Calculated properties

According to r²SCAN, Zr6P2N in C2/m has a magnetic moment of 0.00 μB per formula unit. At the r²SCAN level, ZnIn2As2Te in Imm2 shows a total spin moment per formula unit of 0.00 μB. According to r2SCAN+U, double perovskite Ca2ZnWO6 has a magnetic moment of 0.00 μB per formula unit. At the r2SCAN+rVV10 level, AgTaSe3 in Pnma shows a net moment of 0.00 μB/formula unit. At the MS2 level, cubic perovskite BaCrO3 in Pm-3m (remark: not the ground state) shows a total spin moment of 2.0 μB/formula unit. According to PBEsol, MnCu4ZnIn2 in P4/mmm (remark: another spin order may be lower) has a net moment of 3.46 μB/formula unit. At the r2SCAN+rVV10 level, Nd3CuSiS7 in P6_3 (remark: 4f moments left out) shows a magnetic moment of 0.00 μB per formula unit. According to r²SCAN, Li4Cr3NiO8 in C2/m has a magnetic moment of 10.00 μB per formula unit. According to r²SCAN, Na4CuNi2MnF12 in Cc has a magnetic moment per formula unit of 0.00 μB. At the r²SCAN level, CsAgCuTaTe4 in Pma2 shows a magnetic moment per formula unit of 0.00 μB. At the r²SCAN level, LaCd3InSe5 in P3m1 shows a magnetic moment of 0.00 μB/formula unit. At the r2SCAN+rVV10 level, HfCoNiSi2 in I-4m2 (remark: other calculations of this phase find no net moment) shows a net magnetic moment of 1.19 μB per formula unit. According to PBE, YMnSi in P4/nmm (remark: other calculations of this phase find no net moment) has a total magnetic moment of 1.84 μB/formula unit. At the r²SCAN level, LiNiPt2O6 in C2/m (remark: the magnetic order is undecided) shows a magnetic moment of 0.00 μB/formula unit. At the r²SCAN level, LuAuIn in P-6m2 shows a total spin moment of 0.00 μB per formula unit. According to BEEF-vdW, CaTbAl4 in R-3m (remark: 4f moments left out) has a magnetic moment of 0.00 μB/formula unit.